Within r²SCAN, CaNiRh<sub>2</sub>B<sub>2</sub> (space group Cmmm) is found to have a net moment of 0.00 μB per formula unit.